formula, symmetry, functional, result
NbNi2B2, Cmc21, r²SCAN, volume of the conventional unit cell 194.6 Å³; number of formula units Z 4
cubic Cu3N, -, r²SCAN, volume of the conventional unit cell 54.65 Å³; number of formula units Z 1
Zn3AuInO5, P3m1, r²SCAN, volume of the conventional unit cell 129.2 Å³; number of atoms in the cell 10
Sc2SSe2, Immm, GGA-PBEsol, volume of the conventional unit cell (10 atoms) 222.0 Å³
Ba8ZnGa2, C2/m, r²SCAN, volume of the conventional unit cell 954.4 Å³; number of formula units Z 2; volume per atom 43.38 Å³
MgCdZnO3, P3m1, MACE-MPA-0 (machine-learned potential), volume of the conventional unit cell 165.3 Å³; number of formula units Z 2
Zr5B3, P-6m2, r²SCAN, volume of the conventional unit cell (64 atoms) 1021 Å³
Na2CuPS4, I-4, SCAN+rVV10, volume of the conventional unit cell (Z = 2) 324.0 Å³